With r2SCAN+rVV10, we obtain for cubic Cs2AgI (Fm-3m) a unit cell volume of 713.4 Å³ and a number of atoms in the cell of 16. Calculations on tetragonal potassium tetrafluoroscandate (KScF4) (I-4m2) with PBEsol yield a cell volume of 194.2 Å³ and a number of formula units Z of 2. With PBE, we obtain for rhombohedral PtNiSi4 (R-3m) a volume of the unit cell (hexagonal axes) of 270.1 Å³ and a number of atoms in the cell of 18. Calculations on monoclinic V4PdPt (P2/m) with vdW-DF2 yield a unit cell volume of 90.20 Å³ and a number of atoms in the cell of 6. Calculations on rhombohedral LiNiH2 (R-3m) with r2SCAN yield a unit cell volume (hexagonal axes) of 81.36 Å³ and a number of formula units Z of 3. Calculations on hexagonal titanium monoxide (TiO) (P-62m) with r2SCAN+U yield a unit cell volume of 62.88 Å³ and a number of atoms in the cell of 6. With r2SCAN, we obtain for B1 scandium monoselenide a volume of the conventional unit cell of 162.8 Å³, a number of formula units Z of 4 and a volume per atom of 20.35 Å³. Calculations on BaPtSi (P21/c) with r2SCAN yield a unit-cell volume (12 atoms) of 309.7 Å³. Calculations on CaGa4O7 (C2/c) with PBE yield a unit cell volume (Z = 4) of 673.5 Å³. Calculations on Ta3Nb2WC6 (P-62m) with r2SCAN yield a cell volume of 136.4 Å³ and a number of atoms in the cell of 12. Calculations on LiIO3 (P63) with AM05 yield a cell volume (10 atoms) of 132.0 Å³. Calculations on trigonal Ti2S (P-3m1) with optB88-vdW yield a cell volume of 48.64 Å³ and a number of atoms in the cell of 3.